[r2SCAN with HSE06 band edges] orthorhombic Cd2 Ge1 P4 (Pnma), Cd vacancy (V_Cd) (remark: further charges may be stable): transition level above valence band (0/-1) = 0.04 eV, transition level below conduction band (0/-1) = 1.22 eV, transition level above valence band (-1/-2) = 0.16 eV, transition level below conduction band (-1/-2) = 1.10 eV
[HSE06] trigonal ordered Ge₀.₂₅Si₀.₇₅O₂ (P3₂21), Cl incorporated on the O sublattice (Cl_O), multiplicity 6, Wyckoff letter c, fractional position 0.06, 0.85, 0.56: transition level above valence band (+1/0) = 4.37 eV, transition level below conduction band (+1/0) = 2.60 eV, transition level above valence band (0/-1) = 4.65 eV, transition level below conduction band (0/-1) = 2.32 eV
[HSE06] rhombohedral Li4 P2 Sr1 (R3̄m), vanadium incorporated on the Li sublattice, multiplicity 6, Wyckoff letter c, fractional position 0, 0, 0.14: transition level above valence band (+2/+1) = 0.43 eV, transition level below conduction band (+2/+1) = 1.22 eV, transition level above valence band (+1/0) = 1.28 eV, transition level below conduction band (+1/0) = 0.37 eV, transition level above valence band (0/-1) = 1.62 eV, transition level below conduction band (0/-1) = 0.03 eV
[HSE06] baddeleyite-type HfO₂, Al incorporated on the Hf sublattice adjacent to an interstitial H atom (Al_Hf–Hᵢ): transition level above valence band (+1/0) = 0.47 eV, transition level below conduction band (+1/0) = 5.22 eV, transition level above valence band (0/-2) = 4.43 eV, transition level below conduction band (0/-2) = 1.26 eV
[HSE06] glassy O-Si-N (36.4 at.% Si and 18.2 at.% N, balance O), O-on-N antisite defect (O_N), avg. over sites (remark: this method failed its lab check in oxides; a learned potential made the glass; HSE06 spreads holes too much in silica): transition level above valence band (+1/0) = 3.04 eV, transition level below conduction band (+1/0) = 2.42 eV, transition level above valence band (0/-1) = 3.73 eV, transition level below conduction band (0/-1) = 1.73 eV
[r2SCAN+rVV10 with HSE06 band edges] HgCd2Se3 (Cc), Se vacancy, site 4a at 0.37 0.42 0.12 (remark: further charges may be stable): transition level above valence band (+2/0) = 0.67 eV, transition level below conduction band (+2/0) = 0.27 eV
[HSE06] α-quartz SiO2 (P3221), O vacancy (remark: further charges may be stable): transition level above valence band (+2/0) = 2.42 eV, transition level below conduction band (+2/0) = 5.39 eV
[HSE06] orthorhombic Ca₂Ge, Sm incorporated on the Ca sublattice (Sm_Ca), multiplicity 4, Wyckoff letter c, fractional position 0.15, 0.25, 0.58 (remark: 4f levels left out): transition level above valence band (+1/0) = 0.74 eV, transition level below conduction band (+1/0) = 0.00 eV
[HSE06] tetragonal As2 La1 O2 Y1 Zn2 (P4mm), O vacancy (V_O) (remark: further charges may be stable): transition level above valence band (+2/+1) = 0.48 eV, transition level below conduction band (+2/+1) = 1.09 eV, transition level above valence band (+1/0) = 1.28 eV, transition level below conduction band (+1/0) = 0.30 eV
[r2SCAN with HSE06 band edges] Ba8Al10O5(BO3)12 (P-1), Be on B's site, site 2i at 0.32 0.15 0.09 (remark: further charges may be stable): transition level above valence band (0/-1) = 1.88 eV, transition level below conduction band (0/-1) = 4.37 eV
[HSE06] tetragonal Ge2 P2 Sr1 (P4₂mc), Ge vacancy (V_Ge), atomic position 4e: 0.33, 0.5, 0.37: transition level above valence band (+2/+1) = 0.06 eV, transition level below conduction band (+2/+1) = 1.06 eV, transition level above valence band (+1/0) = 0.18 eV, transition level below conduction band (+1/0) = 0.95 eV
[HSE06] glassy O-Ti (33.3 at.% Ti, balance O), N incorporated on the O site (N_O), avg. over sites (remark: this method failed its lab check; a learned potential made the glass): transition level above valence band (+1/0) = 2.87 eV, transition level below conduction band (+1/0) = 1.37 eV, transition level above valence band (0/-1) = 1.92 eV, transition level below conduction band (0/-1) = 2.32 eV, transition level above valence band (+1/-1) = 2.40 eV, transition level below conduction band (+1/-1) = 1.84 eV